Simulation summary

La2PdAgSb4 (P-4m2); r²SCAN+rVV10 (remark: metallic, and in good metals electrons carry most of the heat); B/G 2.48; speed of longitudinal sound waves 3.73 km s⁻¹; shear-wave speed cs 1.91 km s⁻¹; average elastic wave velocity vm 2.14 km s⁻¹; T_Debye 216 K; theoretical minimum κL 0.48 W m-1 K-1
Sr7Pd4O15 (Pc); r²SCAN; B/G 2.21; speed of longitudinal sound waves 5.47 km s⁻¹; shear-wave speed cs 2.90 km s⁻¹; average elastic wave velocity vm 3.24 km s⁻¹; T_Debye 400 K; theoretical minimum κL 1.1 W m-1 K-1
BiAg2SrSb (#129); r²SCAN+rVV10 (remark: metallic, and in good metals electrons carry most of the heat); B/G 3.00; speed of longitudinal sound waves 3.25 km s⁻¹; shear-wave speed cs 1.56 km s⁻¹; average elastic wave velocity vm 1.76 km s⁻¹; T_Debye 175 K; theoretical minimum κL 0.40 W m-1 K-1
Lu2Ba2O5 (#123); r²SCAN; B/G 3.31; speed of longitudinal sound waves 4.42 km s⁻¹; shear-wave speed cs 2.05 km s⁻¹; average elastic wave velocity vm 2.31 km s⁻¹; T_Debye 266 K; theoretical minimum κL 0.71 W m-1 K-1